Simulation summary

Formula, Space group, System, Theory, Remark, Result
Mg4SnSe6, Cc, Se on Sn's site, r2SCAN+rVV10 with HSE06 band edges, -, unpaired electrons (charge +2) 0.00; unpaired electrons (charge 0) 0.00; unpaired electrons (charge -1) 1; unpaired electrons (charge -2) 0.00
monoclinic Bi2WO4(TeO3)2, No. 15, Te-on-W antisite, r2SCAN+rVV10 with HSE06 band edges, -, unpaired electrons (charge +1) 1; unpaired electrons (charge 0) 0.00; unpaired electrons (charge -2) 0.00
Ga5P3Se3, Pmm2, "O on P's site, site 1c at 0.5 0 0.75", r2SCAN with HSE06 band edges, -, unpaired electrons (charge 0) 1; unpaired electrons (charge -1) 0.00
tetragonal Sr2ZnN2, No. 139, Zn-on-N antisite, r2SCAN with HSE06 band edges, -, unpaired electrons (charge +1) 0.00; unpaired electrons (charge 0) 1; unpaired electrons (charge -1) 2
rhombohedral NaBa3TaO6, No. 167, W on the Ta site, r2SCAN with HSE06 band edges, -, unpaired electrons (charge +1) 0.00; unpaired electrons (charge 0) 1; unpaired electrons (charge -1) 2; unpaired electrons (charge -2) 3
tetragonal BeSnP2, No. 122, Sn-on-P antisite, r2SCAN with HSE06 band edges, -, unpaired electrons (charge +1) 0.00; unpaired electrons (charge 0) 1; unpaired electrons (charge -1) 0.00
Ba4Sn3O10, I4/mmm, "Ba on Sn's site, site 2a at 0 0 0", r2SCAN with HSE06 band edges, -, unpaired electrons (charge -1) 1; unpaired electrons (charge -2) 0.00
2H-molybdenum disulfide, No. 194, interstitial Mo, r2SCAN+rVV10 with HSE06 band edges, "further charges may be stable; The perfect crystal gains by a distortion that a defect or a carrier set off in another calculation, so it is probably unstable at 0 K, and these numbers are for the undistorted form", unpaired electrons (charge +2) 0.00; unpaired electrons (charge +1) 1; unpaired electrons (charge 0) 0.00
monoclinic Hf3O3N2, No. 8, interstitial Hf, r2SCAN with HSE06 band edges, -, unpaired electrons (charge +4) 0.00; unpaired electrons (charge +3) 1; unpaired electrons (charge +2) 0.00; unpaired electrons (charge 0) 0.00; unpaired electrons (charge -1) 1; unpaired electrons (charge -2) 0.00
orthorhombic Ba3ThSe5S2, No. 44, F on the S site, r2SCAN+rVV10 with HSE06 band edges, -, unpaired electrons (charge +1) 0.00; unpaired electrons (charge 0) 1; unpaired electrons (charge -1) 0.00
tetragonal InAlN2, No. 122, N-on-Al antisite, r2SCAN with HSE06 band edges, -, unpaired electrons (charge +2) 0.00; unpaired electrons (charge +1) 1; unpaired electrons (charge 0) 0.00
monoclinic BaSi(PO4)2, No. 12, Si vacancy defect, r2SCAN with HSE06 band edges, further charges may be stable, unpaired electrons (charge -2) 2; unpaired electrons (charge -3) 1; unpaired electrons (charge -4) 0.00
trigonal RbNaZn2P2, No. 164, Zn-on-Na antisite, r2SCAN with HSE06 band edges, -, unpaired electrons (charge +1) 0.00; unpaired electrons (charge 0) 1; unpaired electrons (charge -1) 0.00
monoclinic Sr6Sc2Al4O15, No. 5, Al-on-Sc antisite, r2SCAN with HSE06 band edges, further charges may be stable, unpaired electrons (charge +2) 0.00; unpaired electrons (charge +1) 1; unpaired electrons (charge 0) 0.00; unpaired electrons (charge -2) 0.00
tetragonal La2Pd2O5, No. 84, interstitial Pd, r2SCAN with HSE06 band edges, further charges may be stable, unpaired electrons (charge +2) 2; unpaired electrons (charge +1) 1; unpaired electrons (charge 0) 0.00
orthorhombic YBO2Se, No. 36, Cr on the Y site, r2SCAN with HSE06 band edges, further charges may be stable, unpaired electrons (charge 0) 3; unpaired electrons (charge -1) 4; unpaired electrons (charge -2) 5
B1 aluminum nitride, -, P on the N site, r2SCAN with HSE06 band edges, -, unpaired electrons (charge +1) 1; unpaired electrons (charge 0) 0.00
cubic K2LiGaF6, No. 225, Ba on the K site, r2SCAN with HSE06 band edges, -, unpaired electrons (charge +1) 0.00; unpaired electrons (charge 0) 1; unpaired electrons (charge -1) 0.00
B-Nb2O5, C2/c, interstitial H, r2SCAN with HSE06 band edges, further charges may be stable, unpaired electrons (charge +1) 0.00; unpaired electrons (charge 0) 1
monoclinic samarium iodate, No. 14, interstitial O, r2SCAN with HSE06 band edges, further charges may be stable, unpaired electrons (charge +2) 2; unpaired electrons (charge 0) 0.00; unpaired electrons (charge -2) 0.00
YScO3, Ibca, "Y vacancy, site 8d at 0.25 0.03 0", r2SCAN with HSE06 band edges, further charges may be stable, unpaired electrons (charge +2) 1; unpaired electrons (charge +1) 0.00; unpaired electrons (charge 0) 1; unpaired electrons (charge -2) 1; unpaired electrons (charge -3) 0.00
tetragonal Ba4TiSb4, No. 137, Sb vacancy defect, r2SCAN+rVV10 with HSE06 band edges, -, unpaired electrons (charge +2) 1; unpaired electrons (charge 0) 1
tetragonal MgCd2ZnTe4, No. 82, "Cd vacancy defect, Wyck. 2c, x/a = 0, y/b = 0.5, z/c = 0.25", r2SCAN+rVV10 with HSE06 band edges, further charges may be stable, unpaired electrons (charge +2) 0.00; unpaired electrons (charge -1) 1; unpaired electrons (charge -2) 0.00
orthorhombic Ba2TiS4, No. 62, Ta on the Ti site, r2SCAN+rVV10 with HSE06 band edges, further charges may be stable, unpaired electrons (charge +1) 0.00; unpaired electrons (charge 0) 1
zinc-blende InP, F-43m, W on In's site, r2SCAN+rVV10 with HSE06 band edges, -, unpaired electrons (charge +2) 1; unpaired electrons (charge +1) 2
tetragonal InAlP2, No. 122, In vacancy defect, r2SCAN with HSE06 band edges, further charges may be stable, unpaired electrons (charge +3) 0.00; unpaired electrons (charge +1) 0.00; unpaired electrons (charge -1) 2; unpaired electrons (charge -2) 1; unpaired electrons (charge -3) 0.00
monoclinic gallium(III) selenide, -, "Fe on the Ga site, 4a (0.03, 0.25, 0.5)", r2SCAN with HSE06 band edges, -, unpaired electrons (charge 0) 5; unpaired electrons (charge -1) 4
ScTaO4, Pnc2, "Cl on O's site, site 4c at 0.19 0.21 0.29", r2SCAN with HSE06 band edges, further charges may be stable, unpaired electrons (charge +1) 0.00; unpaired electrons (charge 0) 1
monoclinic Tm4O4(BO3)Cl, No. 14, Be on the B site, r2SCAN with HSE06 band edges, -, unpaired electrons (charge +1) 0.00; unpaired electrons (charge 0) 1; unpaired electrons (charge -1) 0.00
AgCu3O2, R-3m, Mg on Cu's site, r2SCAN with HSE06 band edges, further charges may be stable, unpaired electrons (charge +1) 0.00; unpaired electrons (charge 0) 1
CsAsSe2, Pbca, "Br on Se's site, site 8c at 0.14 0.03 0.42", r2SCAN+rVV10 with HSE06 band edges, -, unpaired electrons (charge +1) 0.00; unpaired electrons (charge 0) 1; unpaired electrons (charge -1) 0.00
tetragonal barium trisulfide, No. 113, "Cl on the S site, reduced coordinates (0.18, 0.68, 0.48), position 4e", r2SCAN+rVV10 with HSE06 band edges, -, unpaired electrons (charge +1) 0.00; unpaired electrons (charge 0) 1; unpaired electrons (charge -1) 0.00